Simulation summary

When the (100) CFe$_{2}$La$_{2}$Si$_{2}$ surface (C2/m) (terminated by a half-occupied layer of C, with La beneath) is calculated with r2SCAN meta-GGA, the surface energy per unit area is 1.7 J/m².
When the (211) BiO$_{6}$PbYZr surface (Pc) is calculated with r2SCAN+rVV10, the surface energy per unit area is 0.9 J/m².
We ran HSE06 hybrid DFT on the (110) surface of Mg2Zr2Ti (I4/mmm) (8.5 Å film) (remark: doubtful: it includes the strain energy of another functional's geometry) and found that its surface energy per unit area is 1.5 J/m².
When the (010) face of thallium fluoride (TlF) (Pmmn) (13.3 Å thick) is calculated with r2SCAN meta-GGA, the surface energy per unit area is 0.2 J/m².
When the (010) Ag$_{3}$Ca$_{5}$Pd$_{24}$ surface (Cmm2) is calculated with r2SCAN meta-GGA, the surface energy per unit area is 1.4 J/m².
We ran r2SCAN meta-GGA on the (010) surface plane of Tm(SeO₃)Cl (Pnma, #62) (top layer O, then TmSeOCl) and found that its surface energy per unit area is 0.5 J/m².
We ran r2SCAN meta-GGA on the (321) Ge$_{6}$Ir$_{7}$Sc$_{4}$ surface (Im-3m) and found that its surface energy per unit area is 2.0 J/m².
When the (102) Ba$_{4}$FeNbO$_{8}$ surface (P2$_{1}$/c) is calculated with r2SCAN+U, the surface energy per unit area is 0.7 J/m².